Calculations on SrAg2SnO4 in I4/mmm with r2SCAN yield a cell volume V (Z = 2) of 228.6 Å³. Calculations on Pd5Pt in P4/mmm with HSE06 yield a unit cell volume (Z = 1) of 89.52 Å³.